Computed values

magnesium zirconium oxide Mg$_6$ZrO$_8$ in Fm-3m, CB electrons; HSE06 with spin–orbit coupling; highest power factor over relaxation time (300 K) 5.4 ×10¹⁰ W/(m K² s); highest power factor over relaxation time (600 K) 13 ×10¹⁰ W/(m K² s); highest power factor over relaxation time (900 K) 19 ×10¹⁰ W/(m K² s)
lanthanum chromium oxide La$_6$CrO$_{12}$ in R-3, CB electrons; HSE06 with spin–orbit coupling (remark: The electrons are so heavy that they may hop rather than move in bands, which the calculation assumes); highest power factor over relaxation time (300 K) 3.9 ×10¹⁰ W/(m K² s); highest power factor over relaxation time (600 K) 2.8 ×10¹⁰ W/(m K² s); highest power factor over relaxation time (900 K) 2.1 ×10¹⁰ W/(m K² s)
Sr2Ca2Bi2O in I4/mmm, holes; HSE06 with spin–orbit coupling; highest power factor over relaxation time (with a coefficient of at least 100 microvolt per K, 300 K) 4.9 ×10¹⁰ W/(m K² s)
Ba$_3$O$_5$SSc$_2$ in P4/mmm, CB electrons; r2SCAN with spin–orbit coupling; highest power factor over relaxation time (with a coefficient of at least 100 microvolt per K, 300 K) 3.8 ×10¹⁰ W/(m K² s)
Ag₂MgSiTe₄ in No. 121, electrons in the conduction band; HSE06 with spin–orbit coupling; highest power factor over relaxation time (with a coefficient of at least 100 microvolt per K, 300 K) 4.6 ×10¹⁰ W/(m K² s)
zinkosite (zinc sulfate), hole-type charge carriers; HSE06 with spin–orbit coupling; highest power factor over relaxation time (300 K) 17 ×10¹⁰ W/(m K² s); highest power factor over relaxation time (600 K) 33 ×10¹⁰ W/(m K² s); highest power factor over relaxation time (900 K) 38 ×10¹⁰ W/(m K² s)
AsAu$_3$S$_3$ in R3c, CB electrons; r2SCAN with spin–orbit coupling; highest power factor over relaxation time (300 K) 17 ×10¹⁰ W/(m K² s); highest power factor over relaxation time (600 K) 35 ×10¹⁰ W/(m K² s); highest power factor over relaxation time (900 K) 45 ×10¹⁰ W/(m K² s)
strontium magnesium antimonide SrMg$_5$Sb$_4$ in P-3m1, hole-type charge carriers; r2SCAN with spin–orbit coupling (remark: The undoped crystal's own electrons and holes change the coefficient by 10 μV/K or more up to 10¹⁸ per cm³ at 600 K and up to 10¹⁹ at 900 K, and the second set's often at heavier doping and lower temperature too. Those values hang on the gap, and on giving electrons and holes the same relaxation time. r2SCAN usually makes a gap too narrow. HSE06 gives these bands a gap of 0.71 eV); highest power factor over relaxation time (300 K) 2.9 ×10¹⁰ W/(m K² s)
YCuMgSe3 in P21/m, electrons; r2SCAN with spin–orbit coupling (remark: The undoped crystal's own electrons and holes change the coefficient by 10 μV/K or more up to 10¹⁸ per cm³ at 900 K, and the second set's often at heavier doping and lower temperature too. Those values hang on the gap, and on giving electrons and holes the same relaxation time. r2SCAN usually makes a gap too narrow); highest power factor over relaxation time (300 K) 3.4 ×10¹⁰ W/(m K² s); highest power factor over relaxation time (600 K) 9.1 ×10¹⁰ W/(m K² s); highest power factor over relaxation time (900 K) 17 ×10¹⁰ W/(m K² s)
cubic silicon nitride, CB electrons; HSE06 with spin–orbit coupling; highest power factor over relaxation time (300 K) 7.8 ×10¹⁰ W/(m K² s); highest power factor over relaxation time (600 K) 22 ×10¹⁰ W/(m K² s); highest power factor over relaxation time (900 K) 40 ×10¹⁰ W/(m K² s)
AlNb3(PO4)6 in R3, electrons; HSE06 with spin–orbit coupling (remark: The electrons are so heavy that they may hop rather than move in bands, which the calculation assumes); highest power factor over relaxation time (300 K) 5.5 ×10¹⁰ W/(m K² s); highest power factor over relaxation time (600 K) 5.7 ×10¹⁰ W/(m K² s); highest power factor over relaxation time (900 K) 5.7 ×10¹⁰ W/(m K² s)
CsIOF4 in Pnma, electrons; r2SCAN with spin–orbit coupling (remark: The electrons are so heavy that they may hop rather than move in bands, which the calculation assumes); highest power factor over relaxation time (300 K) 7.6 ×10¹⁰ W/(m K² s); highest power factor over relaxation time (600 K) 9.7 ×10¹⁰ W/(m K² s); highest power factor over relaxation time (900 K) 9.2 ×10¹⁰ W/(m K² s)